compound  space group  functional  result
indium gallium antimonide (InGa4Sb5)  R3m  r2SCAN+rVV10  elastic constant (C11) 99.0 GPa; elastic constant (C12) 31.5 GPa; elastic constant (C13) 26.6 GPa; elastic constant (C33) 109 GPa; elastic constant (C44) 27.5 GPa; elastic constant (C14) -8.3 GPa
PdAg2Zn4 intermetallic  P2/m  r2SCAN  elastic constant (C46) 2.7 GPa